r²SCAN run on tetragonal BaHg2Pb2 (No. 139) finished: magnetic moment per formula unit = 0.00 μB
r2SCAN+rVV10 run on monoclinic RuBrCl7 (No. 5) finished: total magnetization = 0.00 μB per formula unit
r²SCAN run on orthorhombic BaAg3Al2 (No. 63) finished: magnetic moment = 0.00 μB/formula unit
r²SCAN run on trigonal SrCa2GeS4 (No. 144) finished: net magnetic moment per f.u. = 0.00 μ_B
r²SCAN run on monoclinic CoAuTe4 (No. 10) (remark: the magnetic order is undecided) finished: total spin moment = 0.09 μB per formula unit
HSE06+D3 run on beta-TeO2 finished: net magnetic moment per f.u. = 0.00 μ_B
GGA-PBEsol run on L12 Pd3Fe finished: total magnetization = 4.32 μB per formula unit
DFT-LDA run on CoAgCu3 (Imm2) (remark: another spin order may be lower) finished: net magnetic moment = 1.76 μB per formula unit
r2SCANh run on monoclinic Zn4ZrTi3N8 (No. 8) finished: magnetic moment = 0.00 μB per formula unit
r2SCANh run on triclinic Na5Mn2AlF12 (No. 2) finished: magnetic moment = 0.00 μB/formula unit
r2SCAN+rVV10 run on orthorhombic Cs2SnP2 (No. 72) finished: net magnetic moment = 0.00 μB per formula unit
GGA-PBEsol run on hexagonal Co6PtNi (No. 187) finished: total magnetization = 10.86 μB per formula unit
r2SCAN+D4 run on orthorhombic SiHBr3 (No. 62) finished: total magnetic moment = 0.00 μB per formula unit
r²SCAN run on MnSiN2 (I-42d) finished: magnetic moment per formula unit = 0.00 μB
r2SCAN+U run on tetragonal MgNiPdF6 (No. 102) finished: total magnetic moment per formula unit = 0.00 μB
r²SCAN run on orthorhombic Ti3Rh (No. 71) finished: net magnetic moment per f.u. = 0.00 μ_B